Calculations on Ba5Ta2O10 (C2) (compare: mixture) with PBE against the same mixture yield an E(compound) − E(competing-phase mixture) in DFT-PBE of 29 meV/atom.